DFT results

Formula, Symmetry, Functional, Result
tetragonal intermetallic Ta3W2Cu, P4/mmm, SevenNet-l3i5 (machine-learned potential), unit cell volume (6 atoms) 98.55 Å³
trigonal WSi2C3, P3m1, PET-OMat-S (machine-learned potential), unit cell volume (Z = 2) 135.3 Å³
Hg2SeTe, P-4m2, Stillinger-Weber (force field), unit cell volume 123.3 Å³; number of formula units Z 1; volume per atom 30.84 Å³
tetragonal LAH, I4_1/a, PBE+D3(BJ), unit cell volume (Z = 4) 197.1 Å³
tetragonal LaRuAl4Ge2 (lanthanum ruthenium aluminum germanide), P4/mmm, r²SCAN+rVV10, unit cell volume 149.4 Å³; number of atoms in the cell 8
cubic intermetallic MnRh2Lu, Fm-3m, PBEsol, unit cell volume 251.5 Å³; number of atoms in the cell 16; volume per atom 15.72 Å³
cubic silicon dioxide, I-43m, r2SCAN, unit cell volume 676.1 Å³; number of formula units Z 12
tetragonal trizinc diantimonide, P4_2/nmc, PET-OMat-S (machine-learned potential), unit cell volume (Z = 8) 1034 Å³
rhombohedral CuZnO2 (copper zinc oxide), R-3m, PBEsol, "unit cell volume (hexagonal axes, 12 atoms) 114.3 Å³"
tetragonal intermetallic Nb2Ru, I4/mmm, LDA, unit cell volume (Z = 2) 96.39 Å³
monoclinic Mn3Ni2IrSi6 (manganese nickel iridium silicide), C2/m, r²SCAN-L, unit cell volume 269.9 Å³; number of formula units Z 2
monoclinic GaSb24As7S48, Cm, r²SCAN+D4, unit cell volume 3942 Å³; number of formula units Z 2; volume per atom 24.64 Å³
tetragonal copper aluminium diselenide, P4_2/m, PBEsol, unit cell volume (Z = 2) 197.9 Å³; volume per atom 24.74 Å³
cubic ZrSc3N4 (zirconium scandium nitride), Pm-3m, PBEsol, unit cell volume (Z = 1) 90.48 Å³; volume per atom 11.31 Å³
ZrO2, I4/m, r2SCAN, unit cell volume (Z = 8) 390.0 Å³; volume per atom 16.25 Å³
monoclinic Cd3BiClI2, Pm, PBEsol, unit cell volume (Z = 1) 270.0 Å³
tetragonal ordered AlAs0.5P0.5, P4/mmm, GFN1-xTB (tight binding), unit cell volume 66.86 Å³; number of atoms in the cell 4
trigonal NaAg3Li2Sb2 (sodium silver lithium antimonide), P3m1, PET-OMat-S (machine-learned potential), unit cell volume (Z = 1) 172.4 Å³
SnGe3, Cmcm, BEEF-vdW, unit cell volume (16 atoms) 440.2 Å³
CoMn7O12, C2/c, r²SCAN+U, unit cell volume 836.8 Å³; number of formula units Z 4
Au2CdGeSeSTe2, Cm, rev-vdW-DF2, unit cell volume 449.8 Å³; number of formula units Z 2
orthorhombic CoNiZrSi2 (cobalt nickel zirconium silicide), F222, PET-OMat-S (machine-learned potential), unit cell volume (Z = 12) 819.0 Å³
tetragonal Sr4ZnO5 (strontium zinc oxide), I4, PBEsol, unit cell volume (20 atoms) 311.3 Å³
SrHN, Pnma, r²SCAN+D3(BJ), unit cell volume 163.2 Å³; number of atoms in the cell 12